Simulation summary

Q: What does DFT (r2SCAN) give for orthorhombic Ni₂₃Ge₆Se₄ in C222, #21?
A: The unit-cell volume (66 atoms) is 826.3 Å³.

Task: estimate the DFT (r2SCAN) result for RaCd2Sb2 in P-3m1.
Answer: unit-cell volume 170.5 Å³, number of formula units Z 1 and volume per atom 34.10 Å³

Task: estimate the PET-OMAD-S (machine-learned potential) result for monoclinic HfSi₂CGe₂ in Cm, #8.
Answer: unit-cell volume 211.2 Å³ and number of atoms in the cell 12

Task: estimate the SG4 result for orthorhombic GaAl₂CuLa in Fmm2, #42.
Answer: unit-cell volume (20 atoms) 377.3 Å³

Q: What does r2SCAN+rVV10 give for orthorhombic Ir₂Pd₂S₅ in Pna2₁, #33?
A: The unit-cell volume is 611.6 Å³ and the number of atoms in the cell is 36.

Q: What does MACE-MPA-0 (machine-learned potential) give for trigonal GaScN₂ in P3m1, #156?
A: The unit-cell volume is 52.35 Å³, the number of formula units Z is 1 and the volume per atom is 13.09 Å³.

Task: estimate the DFT (PBE) result for orthorhombic InSb in Immm, #71.
Answer: unit-cell volume 113.9 Å³ and number of atoms in the cell 4

Q: What does hybrid DFT (HSE06) give for cubic LiClO₄ in F4̄3m, #216?
A: The unit-cell volume (24 atoms) is 467.8 Å³.

Q: What does DFT (r2SCAN) give for double perovskite La₂MgGeO₆?
A: The unit-cell volume (hexagonal axes, Z = 3) is 352.0 Å³.

Task: estimate the mBEEF result for monoclinic Hf₂TeSe in Pc, #7.
Answer: unit-cell volume 166.4 Å³, number of formula units Z 2 and volume per atom 20.80 Å³

Task: estimate the DFT (r2SCAN) result for InGaB2As3Sb in Cm.
Answer: unit-cell volume (Z = 2) 324.4 Å³ and volume per atom 20.28 Å³

Q: What does hybrid DFT (HSE06) give for monoclinic NbBO₆Te in P2₁, #4?
A: The unit-cell volume is 272.3 Å³ and the number of formula units Z is 2.

Task: estimate the DFT (PBE) result for Au9HgSn2 in C2.
Answer: unit-cell volume 464.3 Å³ and number of formula units Z 2

Q: What does N12 give for cubic Ba₃AsCl₃ in Pm3̄m, #221?
A: The unit-cell volume is 262.0 Å³ and the number of formula units Z is 1.

Q: What does DFT (r2SCAN) give for Nb5GaSn2 in I4/mcm?
A: The unit-cell volume (32 atoms) is 587.2 Å³.

Q: What does r2SCAN+rVV10 give for monoclinic SrGe₂I₆ in C2/m, #12?
A: The unit-cell volume (Z = 2) is 706.0 Å³.

Q: What does DFT (PBEsol) give for Ga3Al4N7 in R3m?
A: The unit-cell volume (hexagonal axes, 42 atoms) is 456.4 Å³.

Q: What does SOGGA give for tetragonal B₅N₄P in I4̄m2, #119?
A: The unit-cell volume (20 atoms) is 136.6 Å³.

Task: estimate the DFT (PBEsol) result for Sr2NiCu in Amm2.
Answer: unit-cell volume 205.7 Å³ and number of formula units Z 2

Task: estimate the SOGGA result for Sc2ZnAg in Fm-3m.
Answer: unit-cell volume 298.8 Å³ and number of formula units Z 4

Task: estimate the DFT (r2SCAN) result for hexagonal Zn₁₅Co in P6̄m2, #187.
Answer: unit-cell volume 218.7 Å³ and number of atoms in the cell 16

Task: estimate the SevenNet-l3i5 (machine-learned potential) result for orthorhombic La₂OSe₂ in Cmc2₁, #36 (remark: doubtful: it relaxed to a cell whose proportions differ from the given one's by over 8%).
Answer: unit-cell volume 507.1 Å³ and number of atoms in the cell 20

Q: What does MACE-MPA-0+D3(BJ) (machine-learned potential) give for rhombohedral MoSeTe in R3m, #160?
A: The unit-cell volume (hexagonal axes, 9 atoms) is 199.0 Å³.

Q: What does DFT (r2SCAN) give for tetragonal ScKRb₂F₆ in I4/m, #87?
A: The unit-cell volume (Z = 2) is 362.6 Å³ and the volume per atom is 18.13 Å³.